Crystal, Space group, Theory, Bulk elastic modulus [GPa]
SrRhPtSn2, P4/nmm, DFT (r2SCAN), 100
monoclinic Ta2Te3, C2/m, r2SCAN+rVV10, 43
monoclinic ScAg3Au, Cm, DFT (r2SCAN), 112
cubic MgRh2Ge, Fm-3m, DFT (r2SCAN), 183
V3O4F2, Pmn21, r2SCAN+U, 191
Li2ScO2F, Pmmn, DFT (r2SCAN), 106
monoclinic HgPb2I4, C2/m, DFT (PBEsol), 6
orthorhombic Hf2ZrFe4Si4, Immm, DFT (r2SCAN), 154
tetragonal Ca2HgZnS4, I-42m, DFT (r2SCAN), 52
trigonal ordered Mg0.2Hg0.8Te, P3m1, r2SCAN+rVV10, 42
tetragonal ordered Mg0.2Zn0.8Te, I-4m2, r2SCAN+rVV10, 49
cubic ScRu2Sb, Fm-3m, DFT (r2SCAN), 198